{"compound": "Ag2In2GeSe6", "space_group": "Cc", "measured": "optical gap 1.59 eV (single crystal, 200 K)", "method": "hybrid DFT (HSE06)", "calculated widest gap near the Fermi level [eV]": 1.497, "calculated gap between filled and empty levels [eV]": 1.497}
{"compound": "ordered Ga₀.₁₂₅Al₀.₈₇₅P", "space_group": "P3m1", "system": "point defect V_{P}× (site 4 of 8), 64-atom supercell", "method": "DFT (r2SCAN)", "remark": "doubtful: the moment doesn't fit the electron count, so bands are partly filled on this k-mesh", "calculated widest gap near the Fermi level [eV]": 0.580, "calculated gap between filled and empty levels [eV]": 0.000}
{"compound": "In₂Ti₂O₇", "space_group": "C2/m", "system": "point defect H_{O} (2-fold site), on 1 of 21 sublattice sites", "method": "hybrid DFT (HSE06)", "calculated widest gap near the Fermi level [eV]": 3.753, "calculated gap between filled and empty levels [eV]": 0.581, "net spin moment of the cell [μB]": 1, "largest spin moment on one atom [μB]": 0.402}
{"compound": "Li₂MnTeO₆", "space_group": "R3", "system": "vanadium atom occupying a Te lattice site, on 1 of 4 sublattice sites", "method": "HISS", "remark": "doubtful: the run may have ended in a false, metastable or unconverged electronic or spin state", "calculated widest gap near the Fermi level [eV]": 2.381, "calculated gap between filled and empty levels [eV]": 0.000}
{"compound": "SrCd₁₂C₁₃N₂₆", "space_group": "R3̄", "method": "optPBE-vdW", "calculated widest gap near the Fermi level [eV]": 2.447, "calculated gap between filled and empty levels [eV]": 2.447}
{"compound": "CdGa₄O₇", "space_group": "C2/c", "system": "point defect V_{Ga}× (site 2 of 2), 24-atom supercell", "method": "hybrid DFT (HSE06)", "calculated widest gap near the Fermi level [eV]": 2.479, "calculated gap between filled and empty levels [eV]": 2.479, "net spin moment of the cell [μB]": 3, "largest spin moment on one atom [μB]": 0.820}